Calculated properties

| compound | space group | case | theory | remark | result | experimental value |
|---|---|---|---|---|---|---|
| Tl2CeNpSe4 | P2/m | - | HSE | - | calculated band gap E_g 1.77 eV | - |
| TaW2Mo2 | I4/mmm | - | BEEF-vdW | - | mean atomic volume 16.5 A^3/atom | - |
| Ba2VF8 | C2/m | - | r²SCAN+U | - | CB effective mass m_e* at 5° from the a* direction 8.6 mₑ | - |
| FrLiZnTeSe | C222_1 | - | PET-MAD-S 1.6+D3(BJ) (machine-learned potential) | without LO-TO splitting | highest optical phonon frequency at Γ 362 cm⁻¹ | - |
| LaBr2I | P2_1/m | - | HSE | - | mean separation ⟨d⟩ between bromine and its 3 closest neighbors 3.131 angstrom | - |
| Rh2PtNiAl4 | R-3m | +4.5% shear strain between [1-100] and [0001] | HSEsol | - | N(E) within ~0.2 eV of E_F 0.286 states/eV per atom; strain energy per atom -5.938 meV per atom; τ -0.927 GPa | - |
| Ta2WC3 | P-3m1 | dilute solid solution of copper | r²SCAN | - | enthalpy of solution of Cu 1.34 eV; dissolution energy of copper at saturation 1.34 eV; volume change per Cu solute atom -0.4 Å³; ΔH_sol(saturation) − ΔH_sol(elemental reference) 0.00 eV | - |
| K2LiAlP2 | Ibam | - | r²SCAN | - | energy above hull (E_hull) 0.0 meV per atom; E_coh per atom 3.07 eV/atom; ρ 2.09 g/cm3 | - |
| CeNp3O8 | Cmmm | - | r²SCAN shifted to the HSE06 gap | - | a-axis refractive index at 589 nm 3.56; real part of the refractive index for E ∥ b at 589 nm 3.59; RI at 589 nm (along c) 2.97 | - |
| Cs2NaGaCl6 | P-3m1 | - | r²SCAN+rVV10 | - | enthalpy of formation -1.98 eV/atom | - |
| Nb2SnC MAX phase | P6_3/mmc | Nb–Sn antisite pair, charge: 0 | r²SCAN | - | formation energy of a pair of neighbouring anti-site defects 4.35 eV | - |
| Ba3CaRu2Se9 | P-3m1 | - | MACE-MPA-0 (machine-learned potential) | - | enthalpy of formation -0.94 eV/atom | - |
| BaTiO3 | Pm-3m | pressure: 12 GPa | r²SCAN | - | bulk modulus B 232 GPa | BaTiO3 (cubic perovskite, Pm-3m) at ambient pressure: bulk modulus = 200 GPa |
| Sr2CuGaO3S | P4/nmm | - | r²SCAN with spin–orbit coupling | The undoped crystal's own electrons and holes change the coefficient by 10 μV/K or more up to 10¹⁸ per cm³ at 900 K, and the second set's often at heavier doping and lower temperature too. Those values hang on the gap, and on giving electrons and holes the same relaxation time. r2SCAN usually makes a gap too narrow. HSE06 gives these bands a gap of 2.05 eV | 600 K thermoelectric power (TEP) without doping -649 uV/K; 900 K thermoelectric power (TEP) without doping -449 uV/K | - |
| P6/mmm ZrB2(0001) on Pnma Zr3N4(100) | - | - | r²SCAN+rVV10 | - | minimum interfacial distance 2.22 angstrom; interface dipole potential step ΔV 0.33 eV | - |
| Na4Ga3Ge3O12I sodalite | - | - | r²SCAN | - | C11 76.1 GPa; C12 48.5 GPa; C44 26.3 GPa | - |
| cubic MgO2 | - | - | r²SCAN | - | mean on-site interatomic force constant (IFC) for Mg 188 N/m; mean on-site interatomic force constant (IFC) for O 249 N/m | - |
| Sr2YBiCu2O7 | Ima2 | - | r²SCAN+U | - | magnitude of the Cu quadrupole coupling constant 56.4 MHz; highest ν_NQR(Cu) 28.2 MHz | - |
| Ca3LaY3O9 | R3 | - | MACE-MPA-0+D3(BJ) (machine-learned potential) | - | bulk modulus B 104 GPa | - |
| Na3Ag3W2O6F6 | R-3 | - | r²SCAN | - | nearest-neighbour bond length d(W–O) 1.78 angstrom; nearest-neighbour bond length d(W–F) 2.07 angstrom; nearest-neighbour bond length d(Ag–O) 2.27 angstrom; nearest-neighbour bond length d(Na–F) 2.29 angstrom | - |
| Cs8AuCl3 | C2/m | - | r²SCAN+rVV10 | - | enthalpy of formation -1.16 eV/atom | - |
| L21 Fe2NbAl | - | at T = 300 K | r²SCAN | - | 50% quantile of the κ_L-weighted phonon frequency distribution 154 cm⁻¹; 90% quantile of the κ_L-weighted phonon frequency distribution 277 cm⁻¹ | - |
| Rb2MnCl4 | I4/mmm | - | LDA | - | calculated band gap E_g 2.01 eV | - |
| Ti2Ru | I4/mmm | vanadium-on-titanium substitution, on 1 of 18 sublattice sites | LDA | doubtful: it includes the strain energy of another functional's geometry | substitution energy 0.25 eV | - |